First-principles data

Formula, Symmetry, Theory, Result
monoclinic KHoC2O6, No. 15, DFT (r2SCAN), nearest-neighbour C–O distance 1.26 angstrom; nearest-neighbour Ho–O distance 2.26 angstrom; nearest-neighbour K–O distance 2.77 angstrom
tetragonal CdCu2GeS4, No. 121, DFT (r2SCAN), nearest-neighbour Ge–S distance 2.25 angstrom; nearest-neighbour Cu–S distance 2.30 angstrom; nearest-neighbour Cd–S distance 2.54 angstrom
Ca2ZrO4, Pbam, DFT (r2SCAN), nearest-neighbour Zr–O distance 2.07 angstrom; nearest-neighbour Ca–O distance 2.35 angstrom
orthorhombic RhNi2Hf3, No. 65, DFT (r2SCAN), nearest-neighbour Hf–Ni distance 2.64 angstrom; nearest-neighbour Hf–Rh distance 2.73 angstrom